{"formula": "C19H12CoN4O4", "sg": "Cc", "xc": "r²SCAN+rVV10", "mh* (∥ layers) [m_0]": 32, "m*_DOS,h [m_0]": 11, "effective density of states at the valence band edge at 300 K [per cm³]": 8.6e+20, "VB1–VB2 splitting in the spin channel of the VBM [eV]": 0.00, "ΔE to VB top of opposite spin [eV]": 0.09}
{"formula": "Mn5TiO12", "sg": "C2/m", "xc": "r²SCAN+U+rVV10", "mh* (∥ layers) [m_0]": 3.6, "m*_DOS,h [m_0]": 10, "effective density of states at the valence band edge at 300 K [per cm³]": 8.3e+20, "VB1–VB2 splitting in the spin channel of the VBM [eV]": 0.03, "ΔE to VB top of opposite spin [eV]": 0.13}